Calculated properties

1. ZrTeSe in P3m1, No. 156: r2SCAN+rVV10 band centre from the Fermi level (filled shells, Se 4p) -3.43 eV
2. La6AsTe5 in C2/m, No. 12: r2SCAN+rVV10 band centre from the Fermi level (filled shells, As 4p) -2.83 eV, electrons per atom (filled shells, Te 5s) 1.6, band centre from the Fermi level (filled shells, Te 5s) -12.17 eV, electrons per atom (filled shells, Te 5p) 4.4, band centre from the Fermi level (filled shells, Te 5p) -3.92 eV